First-principles data

[HSE06, with r2SCAN's spin-orbit correction] 2H-WSe₂: calculated photodiode E_g = 1.42 eV
[HSE06, with r2SCAN's spin-orbit correction] CdGaAsS [R3m], wavelength: 530, thickness: 600, diameter: 10, bias: 0.5, gap: HSE06, bands: semilocal: calculated photodiode E_g = 1.38 eV